Computed values

| compound | symmetry | method | plasma frequency [eV] | rms Fermi velocity [×10⁵ m/s] | resistivity times mean free path [×10⁻¹⁶ Ω m²] | lowest plasma frequency [eV] | highest plasma frequency [eV] | resistivity times mean free path along best axis [×10⁻¹⁶ Ω m²] |
|---|---|---|---|---|---|---|---|---|
| orthorhombic Sc5 Ti1 | Cmmm | r²SCAN | 2.01 | 2.00 | 27.2 | 1.76 | 2.13 | 24.3 |
| tetragonal Ag4 Ca5 Zn1 | P4/mmm | r²SCAN | 5.79 | 6.39 | 10.8 | 5.76 | 5.80 | 10.4 |
| tetragonal Pd9 Sn2 Ta1 | P4/mmm | r²SCAN | 2.24 | 3.37 | 35.5 | 1.43 | 2.56 | 28.3 |
| tetragonal Rh2 Sr1 Zn9 | I41/amd | r²SCAN | 3.61 | 4.39 | 18.4 | 3.54 | 3.74 | 17.8 |
| tetragonal La5 Si1 Te4 | I4/m | r2SCAN+rVV10 | 3.80 | 5.95 | 20.8 | 3.65 | 4.09 | 18.6 |
| MgIr2Si2 | I4/mmm | r²SCAN | 5.74 | 7.46 | 11.7 | 3.50 | 6.58 | 9.04 |
| Ba4SrBi3O12 | C2/m | r²SCAN | 1.83 | 6.06 | 89.0 | 0.12 | 2.29 | 57.3 |
| orthorhombic Ni2 Pt2 Rh1 W1 | Pmc21 | r²SCAN | 2.97 | 2.33 | 15.0 | 2.63 | 3.53 | 12.1 |
| Zr6CuAl2 | P-62m | r²SCAN | 3.89 | 3.54 | 12.1 | 2.40 | 5.83 | 5.83 |
| monoclinic titanium(II) selenide | P21/m | r2SCAN+rVV10 | 2.27 | 2.82 | 31.1 | 1.40 | 2.60 | 23.1 |
| tetragonal Al2 Hf3 Zn1 | P4/mmm | r²SCAN | 4.80 | 4.38 | 10.3 | 3.59 | 5.30 | 8.48 |
| monoclinic Co1 Ni1 | C2 | r²SCAN | 6.21 | 4.12 | 8.18 | 6.13 | 6.28 | 7.09 |